Computed values

| Compound | Symmetry | Functional | Remark | Result |
|---|---|---|---|---|
| Ag₂HgSiS₄ | I-42m | r2SCAN with spin–orbit coupling | The undoped crystal's own electrons and holes change the coefficient by 10 μV/K or more up to 10¹⁹ per cm³ at 900 K, and the second set's often at heavier doping and lower temperature too. Those values hang on the gap, and on giving electrons and holes the same relaxation time. r2SCAN usually makes a gap too narrow. HSE06 gives these bands a gap of 1.53 eV | undoped Seebeck coefficient (600 K) -457 μV/K; undoped Seebeck coefficient (900 K) -322 μV/K |
| BiInS₂ | C2/m | HSE06 with spin–orbit coupling | - | undoped Seebeck coefficient (third, 300 K) -9 μV/K; undoped Seebeck coefficient (third, 600 K) -33 μV/K; undoped Seebeck coefficient (third, 900 K) -83 μV/K |